SrCaFeNbO6 in F-43m; DFT-PBE (remark: doubtful: the run may have ended in a false, metastable or unconverged electronic or spin state); cell volume V: 485.0 Å³; number of atoms in the cell: 40; volume per atom: 12.12 Å³
MgSe in P3m1; AM05; unit-cell volume: 323.9 Å³; number of formula units Z: 6